Calculated properties

## orthorhombic HoNi2Al5 in Immm, Zn interstitial (Zn_i)
r²SCAN results
remark: 4f moments left out
binding energy Eb of one inserted Zn atom: -1.69 eV
single-Zn insertion potential: -0.84 V
effective volume of one added zinc atom: 16.3 Å^3
net cell magnetic moment change ΔM for one added Zn atom: 0.00 μ_B